crystal  theory  remark  threshold voltage shift ΔV_th [V]  thickness increase [Å]  formation energy per cation from the crystalline oxide [eV]
a-SiO2/largely crystalline HfO2 with a dipole layer of mixed oxide, 75% Ta plus 25% Gd  r²SCAN  a learned potential made the glass  -0.200  3.155  0.027